{"formula": "silver hafnium fluoride (Ag3Hf2F14)", "sg": "P-1, no. 2", "xc": "r2SCAN", "max. phonon frequency [1/cm]": 632, "frequency of the uppermost LO branch as q → 0 [1/cm]": 629, "mean vibrational frequency [1/cm]": 249, "Debye temperature from the mean lattice vibrational frequency [K]": 477, "width of the largest phonon bandgap [1/cm]": 9, "energy of zero-point lattice vibrations [meV per atom]": 46.3}